{"formula": "NbV2", "sg": "P63/mmc", "xc": "r2SCAN", "net moment [μB/formula unit]": 0.00}
{"formula": "CsNbI3", "sg": "P63/mmc", "xc": "HSE06", "net moment [μB/formula unit]": 0.00}
{"formula": "YZrSb", "sg": "I4/mmm", "xc": "r2SCAN+rVV10", "remark": "the magnetic order is undecided", "net moment [μB/formula unit]": 0.30}
{"formula": "Li2CuIn", "sg": "F-43m", "xc": "r2SCAN", "net moment [μB/formula unit]": 0.00}
{"formula": "Rb2Hg2PdCl8", "sg": "C2/m", "xc": "HSEsol", "net moment [μB/formula unit]": 0.00}
{"formula": "ZrICl", "sg": "Pm", "xc": "r2SCAN+rVV10", "net moment [μB/formula unit]": 0.00}
{"formula": "Mn4ZnGa3", "sg": "C2", "xc": "r2SCAN", "remark": "the magnetic order is undecided", "net moment [μB/formula unit]": 0.00}
{"formula": "RuRhPt", "sg": "I4mm", "xc": "r2SCAN", "net moment [μB/formula unit]": 0.00}
{"formula": "Ra3Mg2Hg", "sg": "P-3m1", "xc": "PBEsol", "net moment [μB/formula unit]": 0.00}
{"formula": "GaAlI2Cl2", "sg": "Cmcm", "xc": "r2SCAN+D4", "net moment [μB/formula unit]": 0.00}
{"formula": "RuSiSe", "sg": "Pmn21", "xc": "r2SCAN", "net moment [μB/formula unit]": 0.00}
{"formula": "Ra2SrMoO6", "sg": "P21", "xc": "r2SCAN", "net moment [μB/formula unit]": 0.00}
{"formula": "Be3Ti2N4", "sg": "P-6m2", "xc": "r2SCAN+rVV10", "net moment [μB/formula unit]": 0.00}
{"formula": "Mn3FeCo2Ni6", "sg": "Pmm2", "xc": "HISS", "remark": "another spin order may be lower", "net moment [μB/formula unit]": 21.78}
{"formula": "SrZrO3 (strontium zirconium trioxide)", "sg": "R-3c", "xc": "r2SCAN", "net moment [μB/formula unit]": 0.00}
{"formula": "MoCoPd3P5", "sg": "P21/m", "xc": "r2SCAN+rVV10", "net moment [μB/formula unit]": 0.00}
{"formula": "Sr2Mn2SnGe", "sg": "Imma", "xc": "rev-vdW-DF2+SOC", "remark": "not the ground state", "net moment [μB/formula unit]": 7.1}
{"formula": "Rb2LiNiO4", "sg": "I-4", "xc": "r2SCAN", "net moment [μB/formula unit]": 0.00}
{"formula": "Ga2Ge4O11", "sg": "P-1", "xc": "r2SCAN+rVV10", "net moment [μB/formula unit]": 0.00}
{"formula": "double perovskite Ba2MgMoO6", "xc": "r2SCAN", "net moment [μB/formula unit]": 0.00}
{"formula": "Li2PdS2", "sg": "C2/m", "xc": "r2SCAN+rVV10", "net moment [μB/formula unit]": 0.00}
{"formula": "BiSeBr (bismuth selenide bromide)", "sg": "Pnma", "xc": "r2SCAN", "net moment [μB/formula unit]": 0.00}
{"formula": "MnSiP", "sg": "C2/m", "xc": "r2SCAN", "net moment [μB/formula unit]": 0.00}
{"formula": "double perovskite La2CuIrO6", "sg": "P-1", "xc": "r2SCAN", "net moment [μB/formula unit]": 2.0}